Calculated properties

## HoFeCo in Imma
r²SCAN, with independent particles results
365 nm k value of the film: 2.93
film RI at 365 nm: 2.35

## Nd2Rh2Pd4B in P4/mmm
r²SCAN, with independent particles results
365 nm k value of the film: 2.87
film RI at 365 nm: 2.56

## HfZrPt2Ge2 in P-4m2
r²SCAN with the gap of HSE06, with independent particles results
365 nm k value of the film: 3.24
film RI at 365 nm: 4.20

## Hf3CuSi3 in C2/m
r²SCAN, with independent particles results
365 nm k value of the film: 2.45
film RI at 365 nm: 3.06

## Sc10Ge3Te3 in P-62m
r²SCAN, with independent particles results
365 nm k value of the film: 2.12
film RI at 365 nm: 2.41

## Cu22Si7 in Fm-3m
r²SCAN, with independent particles results
365 nm k value of the film: 2.93
film RI at 365 nm: 2.60

## Ti2VO4 in Fdd2
r²SCAN+U with the gap of HSE06, with independent particles results
365 nm k value of the film: 0.86
film RI at 365 nm: 2.26